Simulation summary

Crystal & Symmetry & Case & Method & Remark & Result \\
\hline
FrKCl$_{2}$ & R$\bar{3}$m & (11$\bar{2}$0) surface plane, 11.7 Å slab & r2SCAN & - & specific surface energy 0.2 J m-2 \\
YMgScS$_{4}$ & Imma & at T = 600 K & r2SCAN & - & median mean free path of heat carriers 50 nm; median heat-carrier speed 2.9 km/s; median lifetime of heat-carrying phonons 15 ps \\
Ti$_{3}$Se$_{2}$Te$_{4}$ & P$\bar{3}$m1 & lattice parameters set to Zr$_{3}$Se$_{2}$Te$_{4}$ values & rVV10 & - & mean nearest-neighbor separation 2.781 Å; mean distance between the titanium site and the 6 closest atoms 2.781 Å \\
CsAuBr2 & R-3m & - & r2SCAN+rVV10 & - & volume 54 Å³ per atom \\
NiMnO$_{2}$(OH) & Cmc2$_{1}$ & - & r2SCAN+U & - & single-axis rms displacement u$_{rms}$ (Ni, 0 K) 0.039 Å; single-axis rms displacement u$_{rms}$ (Mn, 0 K) 0.038 Å; single-axis rms displacement u$_{rms}$ (O, 0 K) 0.054 Å; single-axis rms displacement u$_{rms}$ (H, 0 K) 0.117 Å \\
Y4Ru2Rh & R-3m & - & r2SCAN & - & formation energy from the elements -0.4 eV per atom \\
K2SrCdF6 & P21/c & - & r2SCAN & - & abs(C$_{Q}$) for Sr 12.1 MHz; highest-frequency Sr NQR line 1.99 MHz; electric field gradient V$_{zz}$ at Cd 1.28 ×10²¹ V/m²; EFG asymmetry parameter η at the Cd site 0.60 \\
Ho$_{2}$Ni$_{2}$In & Cmmm & (001) surface plane, terminated by 2 Ho over Ni$_{2}$In & r2SCAN & - & vacuum work function 3.2 eV \\
La$_{4}$RhAu & P4/mcc & - & r2SCAN & - & minimum lanthanum–rhodium bond distance d$_{min}$ 3.07 Å; minimum lanthanum–gold bond distance d$_{min}$ 3.23 Å \\
C$_{16}$H$_{20}$Mo$_{6}$N$_{6}$NiO$_{22}$ & P$\bar{1}$ & - & r2SCAN+rVV10 & - & Ni 3d electron count per atom (filled states) 8.2; VBM-referenced center of mass of the occupied Ni 3d partial DOS -1.27 eV; Mo 4d electron count per atom (filled states) 3.4; VBM-referenced center of mass of the occupied Mo 4d partial DOS -4.68 eV; C 2p electron count per atom (filled states) 2.7; VBM-referenced center of mass of the occupied C 2p partial DOS -5.06 eV \\
CsRb$_{3}$I$_{4}$ & Cmmm & - & HSE06 & - & computed electronic band gap 4.9 eV \\
BaRu2SiP & I4mm & -3% uniaxial strain along [001] & CHGNet 0.3.0 (machine-learned potential) & - & volume 21 Å³ per atom \\
Ir2S2BrCl & Pmm2 & - & r2SCAN+rVV10 shifted to the HSE06 gap & - & index of refraction along a at a wavelength of 589 nm 3.12; refractive index n$_{b}$ at 589 nm 6.45; index of refraction for c-polarized light (589 nm) 2.69 \\
Mg$_{6}$Se$_{5}$O & P31m & - & BLYP & - & volume 25 Å³ per atom \\
Ni2O(PO4) & Pnma & double counting: following, bands: pbesol, kelvin: 600 & PBEsol+DMFT at 600 K with no U on the anions & - & share of the density of states projected onto magnetic ions at the poorer gap edge in dynamical mean-field theory (0 if there is no gap or a wide band sets it) 0.00 % \\
La$_{3}$Rh$_{2}$Ag$_{2}$Ge$_{4}$ & Immm & - & r2SCAN & - & minimum rhodium–germanium bond distance d$_{min}$ 2.47 Å; d$_{NN}$(Ge–Ge) 2.51 Å; minimum silver–germanium bond distance d$_{min}$ 2.54 Å; minimum lanthanum–germanium bond distance d$_{min}$ 3.27 Å \\
SrMg2In3 & Cmcm & - & r2SCAN & - & intraband plasma frequency 3.63 eV; rms Fermi velocity ⟨v_F²⟩^(1/2) 6.48 ×10⁵ m/s; product of electrical resistivity ρ and carrier mean free path λ 25.2 ×10⁻¹⁶ Ω m²; minimum plasma frequency 3.29 eV; max. plasma freq. 4.11 eV; product of resistivity and electron mean free path along the most favourable axis 19.7 ×10⁻¹⁶ Ω m² \\
BaSrCa$_{2}$Pd & P4/mmm & - & r2SCAN & metallic, and in good metals electrons carry most of the heat & ratio of bulk modulus to shear modulus 1.91; longitudinal wave velocity 3.38 km/s; transverse elastic wave velocity v$_{t}$ 1.88 km/s; mean sound velocity v$_{m}$ 2.09 km/s; Debye temperature 180 K; minimum lattice thermal conductivity 0.33 W m⁻¹ K⁻¹ \\
MgHf$_{2}$Ir$_{3}$ & P4/mmm & lattice parameters set to MgNb$_{2}$Ir$_{3}$ values & r2SCAN & - & ρ$_{0λ}$ along c 8.504 10⁻¹⁶ Ω m² \\
ScAuAl$_{2}$ & P4/mmm & - & r2SCAN & - & intraband plasma frequency 5.80 eV; rms Fermi velocity ⟨v_F²⟩^(1/2) 8.12 ×10⁵ m/s; product of electrical resistivity ρ and carrier mean free path λ 12.2 ×10⁻¹⁶ Ω m²; minimum plasma frequency 5.77 eV; max. plasma freq. 5.87 eV; product of resistivity and electron mean free path along the most favourable axis 11.6 ×10⁻¹⁶ Ω m² \\
Ba$_{4}$RuIr$_{2}$O$_{10}$ & Cmc2$_{1}$ & - & r2SCAN & - & Ba 5p electron count per atom (filled states) 5.9; VBM-referenced center of mass of the occupied Ba 5p partial DOS -12.27 eV; Ru 4d electron count per atom (filled states) 5.8; VBM-referenced center of mass of the occupied Ru 4d partial DOS -4.47 eV; Ir 5d electron count per atom (filled states) 6.8; VBM-referenced center of mass of the occupied Ir 5d partial DOS -3.70 eV \\
Ba5Se4S & Immm & self-trapped hole & r2SCAN+rVV10 & no self-trapped carrier was found & trapping energy 0.00 eV \\
BaNb2O3(PO4)2 & R-3c & - & r2SCAN & - & energy above the convex hull 0.0 meV/atom; cohesive energy of the solid 6.17 eV per atom; D$_{calc}$ 4.22 g cm⁻³ \\
NiCo(PO$_{4}$)$_{2}$ & P2$_{1}$/m & - & r2SCAN+U & - & electric field gradient V$_{zz}$ at Ni 1.77 ×10²¹ V/m²; EFG asymmetry parameter η at the Ni site 0.40; abs(C$_{Q}$) for Ni 6.94 MHz; highest-frequency Ni NQR line 3.56 MHz; electric field gradient V$_{zz}$ at Co 17.9 ×10²¹ V/m²; EFG asymmetry parameter η at the Co site 0.59 \\